First-principles data

Within r²SCAN+rVV10, Ni2MnS6 in #12 is found to have a modulus of rigidity (G) of 23.3 GPa, a Young's modulus of 59.1 GPa, a Poisson's ratio σ of 0.27, a mass per unit volume of 3.82 g/cm3, a modulus of hydrostatic compression of 29.0 GPa and an elastic anisotropy (universal index) of 8.3.

Nb2Ge in #139 was studied in PBEsol, where its modulus of rigidity (G) equals 47 GPa and its Young's modulus equals 131 GPa.

MgTi2Si4O12 in P1 was studied in r²SCAN+U, where its modulus of rigidity (G) equals 61.9 GPa, its Young's modulus equals 160 GPa, its Poisson's ratio σ equals 0.29, its mass per unit volume equals 3.28 g/cm3, its modulus of hydrostatic compression equals 126 GPa and its elastic anisotropy (universal index) equals 0.61.

Ca2TaN3 in Cmc21 was studied in r²SCAN, where its modulus of rigidity (G) equals 40.7 GPa, its Young's modulus equals 107 GPa, its Poisson's ratio σ equals 0.31, its mass per unit volume equals 5.18 g/cm3, its modulus of hydrostatic compression equals 86.2 GPa and its elastic anisotropy (universal index) equals 2.1.

K2RuONBr5 in Pnma was studied in r²SCAN+rVV10, where its modulus of rigidity (G) equals 8 GPa and its Young's modulus equals 20 GPa.

Within r²SCAN+rVV10, C14H20CoN18S2 in #2 is found to have a modulus of rigidity (G) of 6.5 GPa, a Young's modulus of 16.9 GPa, a Poisson's ratio σ of 0.30, a mass per unit volume of 1.65 g/cm3, a modulus of hydrostatic compression of 11.8 GPa and an elastic anisotropy (universal index) of 2.1.

Pd2Au3Al2 in C2/m was studied in r²SCAN, where its modulus of rigidity (G) equals 36.9 GPa, its Young's modulus equals 103 GPa, its Poisson's ratio σ equals 0.39, its mass per unit volume equals 12.9 g/cm3, its modulus of hydrostatic compression equals 152 GPa and its elastic anisotropy (universal index) equals 1.8.

Cu2InAlSe4 in #82 was studied in r²SCAN+rVV10, where its modulus of rigidity (G) equals 26 GPa and its Young's modulus equals 70 GPa.

Within r²SCAN, Ba3MgAu5 in Pmmn is found to have a modulus of rigidity (G) of 17 GPa and a Young's modulus of 45 GPa.

Within r²SCAN+rVV10, La3CI5 in #2 is found to have a modulus of rigidity (G) of 11.9 GPa, a Young's modulus of 29.8 GPa, a Poisson's ratio σ of 0.25, a mass per unit volume of 5.22 g/cm3, a modulus of hydrostatic compression of 19.9 GPa and an elastic anisotropy (universal index) of 0.78.

Within r²SCAN+rVV10, trifluorochlorosilane in #160 is found to have a modulus of rigidity (G) of 5 GPa and a Young's modulus of 12 GPa.

Within r²SCAN+rVV10, beta-brass (CuZn) in Pm-3m is found to have a modulus of rigidity (G) of 42 GPa and a Young's modulus of 115 GPa. As measured, it has a shear modulus of 36.9 GPa (298 K, Hill average of single-crystal elastic constants, ultrasonic). As measured, CuZn (bcc) has a Young's modulus of 98.067 GPa (polycrystal).